crystal & space group & theory & result \\
\hline
Nb3NaTe4O16 & P21/m, no. 11 & r2SCAN shifted to the HSE06 gap & refractive index at long wavelengths 2.20; electronic permittivity 4.83; refractive index at 589 nm 2.29; birefringence at long wavelengths 0.165; birefringence at 589 nm 0.194; Abbe number 18 \\
ZrSc2Cs2Te6 & C2/m, no. 12 & r2SCAN+rVV10 shifted to the HSE06 gap & refractive index at long wavelengths 2.82; electronic permittivity 7.97; refractive index at 589 nm 3.36; birefringence at long wavelengths 0.435; birefringence at 589 nm 0.614; onset of direct absorption at 1 per μm 1.58 eV \\
NpHO & R-3m, no. 166 & r2SCAN shifted to the HSE06 gap & refractive index at long wavelengths 2.66; electronic permittivity 7.08; refractive index at 589 nm 3.79; birefringence at long wavelengths 0.204; birefringence at 589 nm 0.678; onset of direct absorption at 1 per μm 1.92 eV \\
Sr4GeI4 & C2/m, no. 12 & r2SCAN+rVV10 shifted to the HSE06 gap & refractive index at long wavelengths 2.40; electronic permittivity 5.78; refractive index at 589 nm 2.75; birefringence at long wavelengths 0.111; birefringence at 589 nm 0.409; onset of direct absorption at 1 per μm 1.05 eV \\
C20H20CoN2O8 & P-1, no. 2 & r2SCAN+rVV10 shifted to the HSE06 gap & refractive index at long wavelengths 1.80; electronic permittivity 3.23; refractive index at 589 nm 1.87; birefringence at long wavelengths 0.326; birefringence at 589 nm 0.448; onset of direct absorption at 1 per μm 2.65 eV \\
Na2CeBr6 & R-3 & r2SCAN+rVV10 shifted to the HSE06 gap & refractive index at long wavelengths 1.90; electronic permittivity 3.60; refractive index at 589 nm 2.01; birefringence at long wavelengths 0.018; birefringence at 589 nm 0.023; onset of direct absorption at 1 per μm 2.92 eV \\
TaRb3Po3Se & R3m, no. 160 & r2SCAN shifted to the HSE06 gap + spin-orbit coupling & refractive index at long wavelengths 2.40; electronic permittivity 5.75; refractive index at 589 nm 2.76; birefringence at long wavelengths 0.181; birefringence at 589 nm 0.265; onset of direct absorption at 1 per μm 1.44 eV \\
Ba4As2Te & I41/amd, no. 141 & r2SCAN+rVV10 shifted to the HSE06 gap & refractive index at long wavelengths 2.60; electronic permittivity 6.76; refractive index at 589 nm 3.26; birefringence at long wavelengths 0.105; birefringence at 589 nm 0.588; onset of direct absorption at 1 per μm 1.71 eV \\